Computed values

crystal	space group	functional	calculated minimum vertical gap between the valence and conduction bands [eV]
Cs2BaUSe4	P2/m	DFT-HSE06	2.45